DFT results

alpha-quartz GeO2 (P3221); PBEsol (remark: doubtful); directionally averaged linear coefficient of thermal expansion (CTE) at 300 K 9.068 ppm/K; linear thermal expansion coefficient parallel to the c axis at 300 K 1.776 ppm/K [expt.: GeO2 (amorphous): linear thermal expansion coefficient 7.5 10⁻⁶/K; GeO2 (tetragonal, P42/mnm): linear thermal expansion coefficient 1.61 10⁻⁶/K (along c, 300 K)]